Compound; Symmetry; System; Functional; Remark; Total (electronic + ionic) dielectric constant; experiment
Li2AlBSe4; I-4; -; PBEsol; -; 8.0; -
fluorite CdF2; -; -; r2SCAN0; -; 7.6; static permittivity = 8.33 (fluorite, 298 K)
zinc-blende BAs; -; at 6 GPa; r2SCAN+D4; -; 9.3; -
CaCdZn2S4; Amm2; -1.5% uniaxial strain along [100]; r2SCAN; -; 8.5; -
BaYF5; P4/mmm; -0.75% biaxial strain in the (001) plane; PBEsol; -; 12.8; -
Se2S; C2; -; r2SCAN and r2SCAN+rVV10; -; 8.9; -
ZnSb2O6; P42/mnm; -; HSE06; -; 11.5; -
CdBeTe2; Pna21; -; r2SCAN and r2SCAN+rVV10; -; 9.7; -
Ba2CaMgZn2Se6; C2/m; -; r2SCAN; -; 13.0; -
Rb2Sb2SSe3; P1; -; PBEsol; -; 14.9; -
LaScTeO6; P-31c; -; r2SCAN; -; 15.4; -
K3SbTe3; P213; -; r2SCAN and r2SCAN+rVV10; -; 8.0; -
Al2WO6; P-31m; -; r2SCAN; -; 24.3; -
Sr2TlInBr2Cl4; P1; -; PBEsol; -; 11.5; -
brucite Mg(OH)2; -; -; r2SCAN; -; 7.1; static permittivity = 8.9 (brucite)
Ba4As2HBr; R-3m; -; r2SCAN; -; 18.2; -
CdZn4O5; C2/m; -; PBEsol; doubtful; 43.8; -
Ba2HfZrN4; P4mm; -; r2SCAN; -; 28.6; -
YCr(BO3)2; R-3; -; r2SCAN+U, with HSE06's ε∞; -; 10.7; -
AgSO3F; P21; -; r2SCAN; -; 6.0; -
WMoTeSe3; P-6m2; -; r2SCAN and r2SCAN+rVV10; -; 13.8; -
double perovskite LiBa2ReO6; -; -; r2SCAN; -; 25.0; -
BaO2; C2/c; -; r2SCAN; -; 15.7; BaO2 (I4/mmm): static permittivity = 10.7 (298 K, at 2 MHz)
Sc2GeO5; C2/c; +2% uniaxial strain along [010], other dimensions held; r2SCAN; -; 11.6; -